First-principles data

Crystal & Symmetry & System & Theory & Result \\
\hline
Fe$_2$Ni$_2$Pd$_3$ & C2/m & - & r2SCAN & magnetization M 1.26 Bohr magnetons per atom \\
In2(C2O4)3·6H2O & P21/c & - & r²SCAN+rVV10 & E$_f$ -1.24 eV/atom \\
ScHfZnIn & P4mm & - & r2SCAN & cell volume per atom 19.9 Å³/atom \\
Sr$_3$MgZrO$_6$(11$\bar{2}$0) surface & R$\bar{3}$c & - & r2SCAN & surface energy 1.00 J/m² \\
Sr$_4$RhTaO$_8$ & Cmmm & at 300 K & r2SCAN & Λ$_{median}$ of heat-carrying phonons 8.0 nm; median group velocity v$_g$ of the heat carriers 3.0 km/s; κ-weighted median phonon relaxation time 2.5 ps \\
CuZr$_2$Sb$_3$ & P$\bar{4}$m2 & Sn$_\text{Sb}$ defect (8-fold site), 1 in 12 & LDA & substitutional energy 0.74 eV \\
CsLiCdS$_2$ & I$\bar{4}$m2 & - & PBEsol & electron effective mass m* 0.25 m₀ \\
SrCuBiSe$_3$(010) surface & P2$_1$/m & 6.1 Å film & optB88-vdW & calculated band gap 0.74 eV \\